DFT results

* CeH6RbRu (F-43m, No. 216): r²SCAN avg. Bader charge (Rb) 0.73 e, avg. Bader charge (Ce) 1.93 e, avg. Bader charge (Ru) 0.16 e, avg. Bader charge (H) -0.47 e
* K2Ge4O7 (P-3m1): r²SCAN m*_DOS (electrons) 1.2 m_0, effective density of states at the conduction band edge at room temperature 3.5e+19 cm⁻³, ΔE to next CB 1.41 eV, hole effective mass mh* 2.6 m_0, hole DOS effective mass 6.6 m_0, effective density of states for holes at room temperature 4.3e+20 cm⁻³
* BaF5Ni (Immm, No. 71): r²SCAN+U magnetic ordering temperature in the mean-field approximation 212 K, TCW -218 K
* Hf3Ti3Ni4Zn2 (I4mm), I4mm order with 78% unlike pairs: PET-OMat-S (machine-learned potential) (remark: without LO-TO splitting) ω_max(Γ) 243 cm⁻¹
* BBe2FO3 (R-3c, No. 167), N substitutional on O, site fraction 1/18: DSH (remark: doubtful) theoretical maximum gap around the Fermi energy 7.442 eV
* amorphous Si79N16H5 at 2.418 g/cm³: r²SCAN+rVV10 (remark: a learned potential made the glass) Young's modulus 124.109 GPa, average number of nearest neighbors per atom 3.829, mean bond length ⟨d⟩ 2.201 Å, energy of formation ΔEf -0.051 eV per atom, pressure P 0.165 GPa
* Bi2TeY3 (Immm, No. 71): r²SCAN+rVV10 plasma energy 3.74 eV, rms electron group velocity at EF 7.20 ×10⁵ m/s, product of electrical resistivity ρ and carrier mean free path λ 25.9 ×10⁻¹⁶ Ω m², minimum unscreened plasma frequency 3.53 eV, largest principal value of ωp 3.89 eV, resistivity–mean free path product along the best axis 24.4 ×10⁻¹⁶ Ω m²
* Ca2Co3Ag (R-3m): HSE06 density of states within about 0.2 eV of the Fermi energy 0.281 states/eV per atom, spin polarization around the Fermi energy 2.74 %, maximum spin magnetic moment on a single atom 1.940 Bohr magnetons